PdBe₂ (space group I4/mmm, #139), non-spin-polarized / DFT (r2SCAN) / formation enthalpy: -0.35 eV atom⁻¹